First-principles data

Formula; Symmetry; Case; Method; Remark; CBM effective mass [m₀]
C9H3FMn2O6; #15; -; r2SCAN+rVV10; -; 4.70
BrO4Yb3; #63; -; r²SCAN; -; 13.00
HKO3Se; #2; -; PBEsol; -; 1.44
Ga2SSeTe2Zn; #1; -; MS-B86bl; -; 0.24
Cl6CsIMn; #5; -; r2SCAN+U+rVV10; -; 8.00
TeSe2O6; P21/c; -; r²SCAN; -; 0.43
orthorhombic InLaO3; #62; -; r²SCAN; -; 0.48
Ag2O3Si; #19; -; r²SCAN; -; 0.51
calcium indium iridium oxide (Ca2InIrO6); #14; -; r²SCAN; -; 5.80
potassium neptunium plutonium oxide (K2NpPuO6); #225; -; r²SCAN; -; 3.80
Ba2Mg2BiSbH2; P21/m; 2 + 2 superlattice; PBEsol; doubtful; 0.31
potassium calcium tantalum oxide (K3Ca2TaO6); #12; -; r²SCAN; -; 0.90